Computed values

Q: What does DFT (r2SCAN) give for monoclinic CuP2S6 [C2/c]?
A: The bulk modulus is 30 GPa.

Q: What does DFT (r2SCAN) give for rhombohedral Fr2NaGaF6 [R-3m]?
A: The calculated band gap is 6.78 eV.

Q: What does DFT (r2SCAN) give for monoclinic neptunium(IV) selenite [P2_1/c]?
A: The sizes of spin moments (with spin-orbit coupling, Np) is 2.48 μB and the net spin moment (with spin-orbit coupling) is 2.86 μB per formula unit.

Task: estimate the DFT (r2SCAN) result for orthorhombic sodium triniobate [Ibam].
Answer: density 5.33 g/cm³, energy above competing phases 13 meV/atom and cohesive energy 6.43 eV/atom

Task: estimate the r²SCAN + spin-orbit coupling result for conduction electrons in orthorhombic sodium tellurate [Pbcn].
Answer: Seebeck coefficient at 600 K (doping 1e+18 per cm³) -506 μV/K, Seebeck coefficient at 600 K (doping 1e+19 per cm³) -311 μV/K and Seebeck coefficient at 600 K (doping 1e+20 per cm³) -136 μV/K

Task: estimate the DFT (r2SCAN) result for rhombohedral ScCr2GeS6 [R3].
Answer: magnetic moment 0.52 μB per atom

Q: What does DFT (r2SCAN) give for rhombohedral Sr6CaSn(BO3)6 [R-3]?
A: The energy above hull is 0.0 meV/atom, the cohesive energy is 6.23 eV/atom, the density is 4.28 g/cm³ and the formation energy with spin-orbit coupling is -2.964 eV/atom.

Task: estimate the HSE06+BSE result for cubic lithium arsenate [P-43n] (-3% isotropic strain within the (001) plane).
Answer: binding energy of the lowest direct exciton 1.004 eV, reflectance at 589 nm 7.982 % and refractive index at 589 nm 1.788

Task: estimate the r²SCAN+U result for tetragonal MnCrRuO6 [P4_2nm].
Answer: bulk modulus 233 GPa

Task: estimate the DFT (r2SCAN) result for FeV4S8 [P63/mmc].
Answer: largest spin moment within a sphere 3.18 μB and best other order less best altermagnet -58 meV per magnetic atom

Task: estimate the DFT (r2SCAN) result for monoclinic SrPdNpS3 [P2_1/m].
Answer: formation energy -1.76 eV per atom

Q: What does DFT (r2SCAN) give for monoclinic Nb2W6Mo3 [C2/m]?
A: The plasma frequency is 6.40 eV, the rms Fermi velocity is 7.64 ×10⁵ m/s, the resistivity times mean free path is 9.70 ×10⁻¹⁶ Ω m², the lowest plasma frequency is 5.85 eV, the highest plasma frequency is 6.86 eV and the resistivity times mean free path along best axis is 8.22 ×10⁻¹⁶ Ω m².

Task: estimate the r²SCAN+rVV10 result for trigonal KPd2Se3 [P-3m1].
Answer: formation energy -0.67 eV per atom

Task: estimate the DFT (r2SCAN) result for tetragonal TiTa2Pd [P4mm].
Answer: elastic constant (C11) 235 GPa, elastic constant (C12) 184 GPa, elastic constant (C13) 145 GPa, elastic constant (C33) 241 GPa, elastic constant (C44) 75.8 GPa and elastic constant (C66) 72.5 GPa

Q: What does r²SCAN+rVV10 give for Nb2Se3S [P3m1]?
A: The mean Bader basin volume (Nb) is 13.6 Å³, the mean Bader basin volume (Se) is 26.2 Å³ and the mean Bader basin volume (S) is 23.9 Å³.

Task: estimate the DFT (r2SCAN) result for hexagonal gallium selenite [P6_3/m] (600 K).
Answer: frequency below which heat is carried (50%) 41 cm-1 and frequency below which heat is carried (90%) 121 cm-1

Q: What does G0W0+BSE give for rhombohedral GeHfO3 [R3m]?
A: The binding energy of the lowest direct exciton is 0.387 eV, the energy of the lowest bright exciton is 5.176 eV and the refractive index at 589 nm with excitons is 2.144.

Q: What does r²SCAN+U give for monoclinic MnPd3O6 [P2/m]?
A: The volume is 10.8 Å³ per atom.

Task: estimate the DFT (r2SCAN) result for tetragonal V10FeCo [I4/mmm] (remark: doubtful).
Answer: density 6.723 g/cm³, mean distance to the nearest neighbour 2.548 Å, lattice constant a 4.168 Å, lattice constant c 17.75 Å and mean distance from the V site to its first shell of neighbours 2.706 Å

Q: What does DFT (r2SCAN) give for cubic Y2AgIn [Fm-3m]?
A: The permittivity at 633 nm (ε1) is -0.45 and the permittivity at 633 nm (ε2) is 15.

Q: What does hybrid DFT (HSE06) give for a V_Ga^0 center (next to 2 Fe and 9 Ga) in orthorhombic MnFeGa12 [Amm2] (relative to the pure elements, supercell of 28 atoms) (remark: doubtful: it includes the strain energy of another functional's geometry)?
A: The formation energy is 0.37 eV.

Q: What does r²SCAN+rVV10 with HSE06 band edges give for the BN/SnSe vdW heterojunction (remark: this method failed a lab check: barrier for holes)?
A: The hole barrier from the lower sheet into the upper is 2.10 eV.

Q: What does r²SCAN + spin-orbit coupling give for holes in SrBi2Ta2O9 [Cmc21]?
A: The Seebeck coefficient at 900 K (doping 1e+18 per cm³) is 850 μV/K, the Seebeck coefficient at 900 K (doping 1e+19 per cm³) is 652 μV/K, the Seebeck coefficient at 900 K (doping 1e+20 per cm³) is 453 μV/K and the Seebeck coefficient at 900 K (doping 1e+21 per cm³) is 253 μV/K.

Q: What does r²SCAN + spin-orbit coupling give for laffittite (AgHgAsS3)?
A: The undoped Seebeck coefficient (best conducting, 900 K) is -538 μV/K, the undoped Seebeck coefficient (second, 900 K) is -762 μV/K and the undoped Seebeck coefficient (third, 900 K) is -363 μV/K.